First-principles data

Compound & Theory & Remark & Result \\
\hline
WSe2(0001) [P6_3/mmc]/SnSe2(0001) [P-3m1] interface & HSE06 hybrid DFT & this method missed its lab check & valence band offset ΔEv (positive if lower in SnSe2) 1.15 eV; conduction band offset ΔEc (positive if lower in SnSe2) 1.29 eV \\
AlGa3N4(010) [Cm] [wurtzite (11-20)]/ScAl3N4(010) [Cm] [wurtzite (11-20)] interface & r²SCAN+rVV10 with HSE06 band edges & - & valence band offset ΔEv (positive if lower in ScAl3N4) 0.52 eV; conduction band offset ΔEc (positive if lower in ScAl3N4) -0.79 eV \\